## cristobalite-type BPO4, gap: HSE06, wavelength: 589, thickness: 500
DFT (r2SCAN) results
calculated Kane energy at the minimum direct band gap: 0.18 eV

## orthorhombic FeCuO2 (Pna21, #33)
r2SCAN+U results
calculated Kane energy at the minimum direct band gap: 0.00 eV
calculated optical absorption edge minus bandgap: 0.30 eV
Δn(589 nm): 0.821
RI at 589 nm: 2.96

## monoclinic Bi8SiF6 (C2/c, #15), gap: HSE06, wavelength: 193, thickness: 500
DFT (r2SCAN) results
calculated Kane energy at the minimum direct band gap: 0.04 eV

## rhombohedral InNaSe2 (R-3m, #166)
DFT (r2SCAN) results
calculated Kane energy at the minimum direct band gap: 0.00 eV

## CaFe2O4-type Y2SrO4
DFT (r2SCAN) results
calculated Kane energy at the minimum direct band gap: 0.00 eV